Computed values

At the r²SCAN level, monoclinic Ge₃Mg₂O₈ (space group C2/m, #12) (temperature: 300 K) shows a 50% quantile of the κ_L-weighted phonon frequency distribution for a 100 nm grain size of 107 1/cm and a 90% quantile of the κ_L-weighted phonon frequency distribution for a 100 nm grain size of 284 1/cm.
At the BEEF-vdW level, cubic HfMgRhRu (space group F4̄3m, #216) shows an electronic DOS in a window of about ±0.2 eV centered on the Fermi energy of 0.570 states/eV per atom and an average Fermi velocity of 5.443 10⁵ m/s.
According to r²SCAN, a (100)-oriented surface of tetragonal In₃Sn (space group I4/mmm, #139) (d_slab = 7.0 Å) has a work function Φ of 4.3 eV.
According to r²SCAN, the (001) surface of GaAl7N8 (space group Cm) (ending in GaAlN2 over Al2N2, from the bulk band edges) has a surface electron affinity of 1.8 eV.
According to r²SCAN, 119Sn Mössbauer spectroscopy of orthorhombic GaMg₆Sn (space group Amm2, #38) has an isomeric shift of Sn referred to CaSnO₃ or SnO₂ of 2.26 mm/s, a QS(Sn) of -0.37 mm/s, a zz component of the Sn electric-field-gradient tensor in its principal axis system of 4.38 ×10²¹ V/m² and a Sn-site field-gradient asymmetry parameter of 0.38.
According to r²SCAN, hilgardite-type B₅BrEu₂O₉ has a saturation magnetic polarisation J_s of 0.77 T.
At the r²SCAN level, orthorhombic La₃Ta₂Zr₅ (space group Pmc2₁, #26) shows a magnetization M of 0.0 μB/atom.
At the r2SCAN+rVV10 level, hexagonal MoNbSe₄ (space group P6̄m2, #187) shows a bulk modulus divided by modulus of rigidity of 1.68, a speed of longitudinal sound waves of 3.66 km s⁻¹, a sound velocity v_T (shear mode) of 2.11 km s⁻¹, an average sound velocity of 2.34 km s⁻¹, a θ_Debye of 250 K and a minimum phonon thermal conductivity of 0.57 W/m·K.
According to r²SCAN, monoclinic Ag₅Ga₂Mg₄ (space group P2/m, #10) has a CIELAB lightness L* of 91, an a* of -1, a CIE b* of 0.00 and a C* (CIELAB color) of 1.
At the r2SCAN+rVV10 level, tetragonal Ga₄Sb₂SeSn (space group I4̄2m, #121) (temperature: 300 K) shows a cubic anharmonicity of the forces at classical thermal amplitudes as a percentage of the harmonic term of 18, a four-phonon scattering as a percentage of all scattering of heat-carrying phonons of 13 and an off-diagonal contribution to lattice thermal conductivity in percent of 1.
According to r²SCAN, monoclinic Ba₃Mg₂O₁₄Si₄Sr (space group Cm, #8) has an ion-clamped dielectric constant of 2.80, an ionic dielectric constant ε_ion of 5.05, a refractive index n of 1.67, a double refraction of 0.028, a normal-incidence reflectivity from ε_∞ of 0.063 and an α_e of 31.9 Å³ per formula unit.
At the r2SCAN+rVV10 level, Fm-3m Al(111) on Pna21 MgSiN2(100) (remark: this method failed a lab check: work of separation) shows a work of separation of 1.81 J m-2.
At the r2SCAN, harmonic level, Sc6CN2 (space group C2/m) shows a r2SCAN frequency of the lowest optical mode at Γ (negative values denote imaginary frequencies) of 176 1/cm, a r2SCAN maximum zone-center phonon frequency without the nonanalytic correction of 543 1/cm, a minimum r2SCAN phonon frequency at cell-doubling zone-boundary points (negative if imaginary) of 67 1/cm, a wavenumber of the largest imaginary mode at the r²SCAN level (written as negative, 0 if absent) of 0 1/cm, a highest lattice vibrational frequency from the r2SCAN meta-GGA of 599 1/cm and a r2SCAN phonon frequency averaged over all modes of 308 1/cm.
According to r2SCAN+U shifted to the HSE06 gap, monoclinic B₂CaMnO₅ (space group P2₁/c, #14) has a static index of refraction (electronic only) of 1.72, an ion-clamped dielectric constant of 2.95, a refractive index at 589 nm of 1.74, a birefringence in the long-wavelength limit of 0.030, a 589 nm birefringence of 0.030 and an Abbe number V_d of 55.
According to r2SCAN+U+rVV10, monoclinic Cl₅CoKPb (space group C2/c, #15) has a Weiss temperature of -2.7 K.
At the r²SCAN level, tetragonal CuInSc₂ (space group P4/mmm, #123) shows a mean imaginary part of the interband dielectric function from 800 to 2500 nm of 16.